DFT results

K$_{3}$I$_{2}$Br in No. 164
functional: r²SCAN+rVV10
volume of the unit cell: 241.0 Å³
number of atoms in the cell: 6